First-principles data

crystal	space group	theory	energy above the hull (EAH) [meV per atom]	cohesive energy E_c [eV per atom]	ρ_calc [g/cm^3]	formation energy E_f calculated with spin–orbit coupling (SOC) [eV per atom]
Ag2HgGeTe3Se	No. 8	r²SCAN+rVV10	27	2.79	6.60	-0.116